{"compound": "AcMg2Ag4", "space_group": "No. 139", "system": "spin-orbit: if heavy", "method": "the bands' velocities (r²SCAN, with PBEsol's spin-orbit correction)", "intraband plasma energy at the r2SCAN level [eV]": 4.93}